Simulation summary

Q: What does DFT (r2SCAN) give for BaMgAuSn2 (space group I-4m2)?
A: The energy above hull is 54 meV/atom, the cohesive energy is 3.35 eV/atom, the states at Fermi level is 0.25 per eV per atom, the unenhanced Sommerfeld coefficient is 3.00 mJ/(mol K²), the density is 7.21 g/cm³ and the formation energy with spin-orbit coupling is -0.613 eV/atom.

Q: What does r2SCAN+U give for Mn4O7F (space group C2)?
A: The energy above hull is 49 meV/atom, the states at Fermi level is 0.13 per eV per atom, the unenhanced Sommerfeld coefficient is 3.6 mJ/(mol K²) and the density is 5.08 g/cm³.

Q: What does DFT (r2SCAN) give for amorphous MoW (atomic ratio Mo:W = 51:49) (remark: a learned potential made the glass; some cells are partly ordered)?
A: The vibrational entropy at 300 K is 4.28 k_B per atom and the zero-point energy is 28.4 meV/atom.

Task: estimate the DFT (r2SCAN) result for Ca<sub>2</sub>Rh<sub>3</sub> (space group #71).
Answer: energy above hull 55 meV/atom, cohesive energy 4.47 eV/atom, states at Fermi level 0.49 per eV per atom, unenhanced Sommerfeld coefficient 5.80 mJ/(mol K²) and density 6.35 g/cm³

Q: What does r2SCAN+rVV10 give for Rb<sub>2</sub>PbThSe<sub>4</sub> (space group #10)?
A: The vibrational entropy (50 K) is 68.8 J/(mol K), the vibrational entropy (100 K) is 166.4 J/(mol K), the vibrational entropy (200 K) is 291.2 J/(mol K), the vibrational entropy (298 K) is 368.8 J/(mol K), the vibrational entropy (600 K) is 506.4 J/(mol K) and the vibrational entropy (1000 K) is 608.0 J/(mol K).

Q: What does r2SCAN+rVV10, harmonic, at constant volume give for Mg4CdTe5 (space group P3m1)?
A: The harmonic heat capacity at 298 K by r2SCAN is 236 J/(mol K).

Task: estimate the r2SCAN+rVV10 result for La5Si2Te2 (space group Cmce).
Answer: energy above hull 29 meV/atom, cohesive energy 5.20 eV/atom, states at Fermi level 0.51 per eV per atom, unenhanced Sommerfeld coefficient 10.89 mJ/(mol K²), density 6.21 g/cm³ and formation energy with spin-orbit coupling -1.223 eV/atom

Task: estimate the DFT (r2SCAN) result for HfCo<sub>3</sub>P<sub>2</sub> (space group #12).
Answer: energy above hull 38 meV/atom, cohesive energy 5.35 eV/atom, states at Fermi level 0.33 per eV per atom, unenhanced Sommerfeld coefficient 4.74 mJ/(mol K²), density 9.61 g/cm³ and formation energy with spin-orbit coupling -0.797 eV/atom

Task: estimate the r2SCAN+U result for W<sub>3</sub>O<sub>6</sub>(P<sub>2</sub>O<sub>7</sub>) (space group #11).
Answer: energy above hull 11 meV/atom, states at Fermi level 0.02 per eV per atom, unenhanced Sommerfeld coefficient 0.9 mJ/(mol K²), density 5.44 g/cm³ and states at Fermi level with spin-orbit coupling 0.04 per eV per atom

Task: estimate the DFT (r2SCAN) result for ZrTiCo<sub>2</sub> (space group #225).
Answer: energy above hull 40 meV/atom, cohesive energy 5.28 eV/atom, states at Fermi level 0.54 per eV per atom, unenhanced Sommerfeld coefficient 5.08 mJ/(mol K²) and density 7.12 g/cm³

Task: estimate the PBEsol+DMFT result for a (110) film of TiAu2Al (about 9 Å thick).
Answer: electronic heat capacity coefficient γ 23.280 mJ/(mol K²)

Q: What does DFT (r2SCAN) give for α-AgSbS2 (space group C2/c)?
A: The isochoric heat capacity (50 K) is 40.4 J/(mol K), the isochoric heat capacity (100 K) is 65.2 J/(mol K), the isochoric heat capacity (200 K) is 86.8 J/(mol K), the isochoric heat capacity (298 K) is 93.2 J/(mol K), the isochoric heat capacity (600 K) is 98.0 J/(mol K) and the isochoric heat capacity (1000 K) is 99.2 J/(mol K).

Task: estimate the DFT (r2SCAN) result for NaScSi2O6 (space group C2/c).
Answer: isochoric heat capacity (50 K) 17 J/(mol K), isochoric heat capacity (100 K) 60 J/(mol K), isochoric heat capacity (200 K) 127 J/(mol K), isochoric heat capacity (298 K) 167 J/(mol K), isochoric heat capacity (600 K) 219 J/(mol K) and isochoric heat capacity (1000 K) 237 J/(mol K)

Task: estimate the r2SCAN+rVV10 result for amorphous Zn<sub>32</sub>In<sub>14.4</sub>O<sub>53.6</sub> (remark: a learned potential made the glass).
Answer: vibrational entropy at 300 K 2.80 k_B per atom and zero-point energy 57.7 meV/atom

Q: What does DFT (r2SCAN) give for CaPtF<sub>6</sub> (calcium hexafluoroplatinate(IV)) (space group #148)?
A: The isochoric heat capacity (50 K) is 40.8 J/(mol K), the isochoric heat capacity (100 K) is 85.6 J/(mol K), the isochoric heat capacity (200 K) is 138.4 J/(mol K), the isochoric heat capacity (298 K) is 164.0 J/(mol K), the isochoric heat capacity (600 K) is 188.8 J/(mol K) and the isochoric heat capacity (1000 K) is 195.2 J/(mol K).

Q: What does DFT (r2SCAN) give for CrRu<sub>2</sub> (space group #8)?
A: The energy above hull is 79 meV/atom, the cohesive energy is 5.28 eV/atom, the states at Fermi level is 0.82 per eV per atom, the unenhanced Sommerfeld coefficient is 5.79 mJ/(mol K²) and the density is 10.53 g/cm³.